Calculated properties

Sr3CuPtO6 (space group C2/c)
functional: r2SCAN meta-GGA
pressure coefficient of the band gap dE_g/dP: -2.8 meV/GPa
theoretical dE_g/d ln V: 0.30 eV
theoretical change in the smallest direct energy gap per unit volumetric strain: 0.29 eV
volume dependence of the magnetic moment, ∂ln m/∂ln V: 0.15
bulk modulus under hydrostatic loading: 107 GPa

FeAs2O7 (space group C2)
functional: HSE06 hybrid DFT
largest sphere-integrated Fe moment magnitude: 3.58 μ_B

CaIrO3 (space group R-3c)
functional: r2SCAN meta-GGA
density of states at the Fermi level with spin-orbit coupling: 0.24 per eV per atom
atomisation energy per atom including spin-orbit effects: 5.25 eV/atom

Sr₂IrN₂ (space group I4/mmm, #139)
functional: r2SCAN meta-GGA
imaginary part of the dielectric constant due to interband transitions at 0.5 eV: 24
imaginary part of the dielectric constant due to interband transitions at 0.75 eV: 7.6
imaginary part of the dielectric constant due to interband transitions at 1 eV: 3.8
imaginary part of the dielectric constant due to interband transitions at 1.25 eV: 0.94
imaginary part of the dielectric constant due to interband transitions at 1.5 eV: 3.2
imaginary part of the dielectric constant due to interband transitions at 2 eV: 3.0

Cs₆AgAu₂Br₃ (space group C2/m, #12)
functional: r2SCAN+rVV10
5p-projected electron count per Cs site in the occupied bands: 6.0
band center ε_5p − E_VBM of occupied Cs states: -8.56 eV
4d-projected electron count per Ag site in the occupied bands: 10
band center ε_4d − E_VBM of occupied Ag states: -2.79 eV
5d-projected electron count per Au site in the occupied bands: 10
band center ε_5d − E_VBM of occupied Au states: -2.26 eV

BaPbF₆ (space group R-3m, #166), in the unit cell of BaMoF₆
functional: WC
wavenumber of the lowest-lying optical phonon at the Brillouin zone centre (negative if imaginary): -93.67 cm⁻¹

Mg2TeS (space group P63/mmc)
functional: r2SCAN+rVV10
theoretical Kane energy EP of the lowest direct interband transition: 0.50 eV

PbCuP₂O₇ (space group P2₁/c, #14), temp. 600 K
functional: r2SCAN meta-GGA
median speed of heat-carrying phonons along the highest-κ direction: 1.3 km s⁻¹
median lifetime of the phonons responsible for heat conduction along the easiest heat-flow direction: 1.9 ps